First-principles data

Formula  Symmetry  Theory  Result
monoclinic AgO2Sc  P2/c  DFT-r2SCAN  cell volume 109.2 Å³; number of atoms in the cell 8; volume per atom 13.65 Å³
tetragonal AgBr6Cs2Cu  I4/mmm  SG4  cell volume 613.7 Å³; number of atoms in the cell 20; volume per atom 30.69 Å³
orthorhombic Au5Cu  Pmmm  DFT-PBEsol  cell volume 96.49 Å³; number of atoms in the cell 6
orthorhombic BiClO2Sr  Cmcm  r2SCAN+rVV10  cell volume (20 atoms) 391.0 Å³
monoclinic CsO2Sb  C2/c  AM05  cell volume 387.4 Å³; number of atoms in the cell 16
monoclinic Br8Ga2Zn  C2/m  r2SCAN+rVV10  cell volume 660.7 Å³; number of formula units Z 2; volume per atom 30.03 Å³
LaNi2Al  R-3m  DFT-r2SCAN  cell volume (hexagonal axes) 221.3 Å³; number of atoms in the cell 12
CsZnCdBO3Cl2  R3  DFT (LDA)  cell volume (hexagonal axes, 27 atoms) 632.5 Å³; volume per atom 23.43 Å³
SnSi3O8  Cmmm  SevenNet-0+D3(BJ) (machine-learned potential)  cell volume (24 atoms) 214.3 Å³
tetragonal AgGaZn  I4mm  PET-OMAD-S (machine-learned potential)  cell volume (6 atoms) 95.85 Å³
tetragonal BaHgIn2Te4  P4/nbm  r2SCAN+rVV10  cell volume (Z = 2) 539.7 Å³
orthorhombic I5Li2Na3  Imm2  MACE-MPA-0 (machine-learned potential)  cell volume 702.1 Å³; number of formula units Z 2